crystal	symmetry	system	theory	remark	result
BaAs2O6	C2/c	-	r2SCAN	-	phonon thermal conductivity κph in the direction where it is highest, from the Boltzmann equation with r2SCAN at 300 K 6.06 W m⁻¹ K⁻¹
orthorhombic CuAlSnS4	No. 74	-	r2SCAN+rVV10	-	phonon thermal conductivity κph in the direction where it is highest, from the Boltzmann equation with r2SCAN at 300 K 7.58 W m⁻¹ K⁻¹
Zn2Sb3As	P41	temperature: 300	r2SCAN	-	phonon thermal conductivity κph in the direction where it is highest, from the Boltzmann equation with r2SCAN at 300 K 6.19 W m⁻¹ K⁻¹; Tr(κL)/3 of the isotopically pure material at 300 K (BTE, r2SCAN functional) 5.78 W m⁻¹ K⁻¹; relative weight of four-phonon processes in the scattering of heat-conducting phonons at 300 K (r2SCAN Boltzmann transport) 8.0 %; thermal-conductivity-weighted median phonon mean free path at 300 K from r2SCAN BTE calculations 170.3 nm; κL along a at 300 K (BTE, r2SCAN) 6.19 W m⁻¹ K⁻¹; BTE-calculated b-direction phonon thermal conductivity κph at 300 K in r2SCAN 6.19 W m⁻¹ K⁻¹
monoclinic Y5ScN6	No. 12	-	r2SCAN	-	phonon thermal conductivity κph in the direction where it is highest, from the Boltzmann equation with r2SCAN at 300 K 7.89 W m⁻¹ K⁻¹
D019 Fe3Sn	-	temperature: 300	r2SCAN	without scattering by electrons or spins; metallic, and in good metals electrons carry most of the heat; the lattice part leaves out scattering by electrons, so may be too high	phonon thermal conductivity κph in the direction where it is highest, from the Boltzmann equation with r2SCAN at 300 K 3.15 W m⁻¹ K⁻¹; Tr(κL)/3 of the isotopically pure material at 300 K (BTE, r2SCAN functional) 2.37 W m⁻¹ K⁻¹; κL along a at 300 K (BTE, r2SCAN) 1.96 W m⁻¹ K⁻¹; BTE-calculated b-direction phonon thermal conductivity κph at 300 K in r2SCAN 1.96 W m⁻¹ K⁻¹; c-axis phonon thermal conductivity κph at T = 300 K (Boltzmann transport equation, r²SCAN meta-GGA) 3.15 W m⁻¹ K⁻¹
orthorhombic Dy2ZrS5	No. 62	-	r2SCAN+rVV10	-	phonon thermal conductivity κph in the direction where it is highest, from the Boltzmann equation with r2SCAN at 300 K 3.52 W m⁻¹ K⁻¹